{"compound": "ruthenium aluminum silicide Ru6Al5Si", "space_group": "No. 65", "method": "r2SCAN", "absorptive part of the interband relative permittivity at 0.5 eV": 22, "absorptive part of the interband relative permittivity at 0.75 eV": 6.4, "absorptive part of the interband relative permittivity at 1 eV": 3.3, "absorptive part of the interband relative permittivity at 1.25 eV": 2.1, "absorptive part of the interband relative permittivity at 1.5 eV": 1.5, "absorptive part of the interband relative permittivity at 2 eV": 2.5}
{"compound": "Y-Zr-Rh compound Y5ZrRh6", "space_group": "No. 71", "method": "r2SCAN", "absorptive part of the interband relative permittivity at 3 eV": 9.6, "absorptive part of the interband relative permittivity at 5 eV": 8.9}